Computed values

## Zn2Pd6B, (111)-oriented film, about 9 Å thick (on the ordered crystal's own axes), with Ni for the outermost Pd
PBEsol+DMFT results
electronic heat capacity coefficient γ: 18.882 mJ/(mol K²)